| compound | symmetry | case | functional | result |
|---|---|---|---|---|
| RhAl0.5In0.5 | Pm-3m | random alloy | r2SCAN meta-GGA | formation energy -0.8 eV/atom |
| Ca2Zn3Ga4Al | P-4m2 | - | r2SCAN meta-GGA | electrons per atom (filled shells, Al 3p) 2.4; band centre from the Fermi level (filled shells, Al 3p) -3.81 eV |
| Pb2Nb2O3(SeO3)4 | C2/c | - | HSE06, corrected for spin-orbit coupling | formation energy -1.4 eV/atom |
| Sc2RhPt9 | P4/mmm | - | r2SCAN meta-GGA | mean spins with what they induce (Rh) 1.93 μB |